Sb2Te3 on WSSe / r2SCAN+rVV10 / interface binding energy 15.80 meV/Å² / d_int 3.62 Å / interface dipole barrier 0.029 eV